Computed values

At the B3LYP level, C14H12Cl6Si2 (space group P-1) shows a theoretical direct band gap of 5.616 eV.
At the DD-RSH-CAM level, C4 Si3 Ti1 (space group P3m1) shows a theoretical direct band gap of 2.216 eV.
At the HSE06+D3 level, Ga2TeS4 (space group C2/m) shows a theoretical direct band gap of 2.401 eV.
According to B3PW91, Al6P5As (space group P-4m2) has a theoretical direct band gap of 2.698 eV.